First-principles data

Calculations on trigonal HfTi2W3N6 (#156) with DFT-PBEsol yield a conventional cell volume (Z = 1) of 120.4 Å³.
With rev-vdW-DF2, we obtain for ReSTe (R3m) a unit cell volume (hexagonal axes, Z = 3) of 189.1 Å³.
With PBEsol+D3(BJ), we obtain for tetragonal SrCu2SiS4 (#121) a cell volume of 293.7 Å³ and a number of formula units Z of 2.
With B3LYP, we obtain for orthorhombic antimony(III) sulfide a unit cell volume of 615.2 Å³ and a number of atoms in the cell of 20.
With DFT (LDA), we obtain for tetragonal Cu3Zn (#139) a cell volume V of 91.00 Å³ and a number of atoms in the cell of 8.
With DFT (r2SCAN), we obtain for orthorhombic Ag4Au2TaNbSe4S4 (#25) a conventional cell volume of 450.7 Å³ and a number of atoms in the cell of 16.
Calculations on triclinic scandium dioxide (#2) with DFT (r2SCAN) yield a conventional cell volume (Z = 3) of 98.51 Å³.
Calculations on tetragonal Ni5Hg4Ga (#83) with PET-OMat-S (machine-learned potential) yield a volume of the unit cell (Z = 1) of 150.6 Å³.
Calculations on rhombohedral thallium niobate (#160) with DFT (r2SCAN) yield a volume of the unit cell (hexagonal axes) of 207.9 Å³ and a number of atoms in the cell of 15.
Calculations on tetragonal Rb2PoBr6 (#87) with hybrid DFT (HSE06) yield a volume of the conventional unit cell of 693.7 Å³ and a number of formula units Z of 2.
With DFT (r2SCAN), we obtain for tetragonal NaCaPd8Al2 (#129) a unit cell volume of 378.0 Å³ and a number of formula units Z of 2.
With MACE-MPA-0 (machine-learned potential), we obtain for tetragonal AgBSnO4 (#82) a unit cell volume of 194.8 Å³ and a number of formula units Z of 2.